First-principles data

DFT-r2SCAN gives CmSe₂ (P4/nmm) a unit cell volume (6 atoms) of 143.0 Å³.
DFT-PBE gives Li₁₇Ni₃Sn₆ (P31m) a unit cell volume (Z = 1) of 439.7 Å³.